Task: estimate the r²SCAN result for Al3 B6 K1 O18 Sr4 (R-3).
Answer: ion-clamped dielectric constant (r²SCAN) 2.92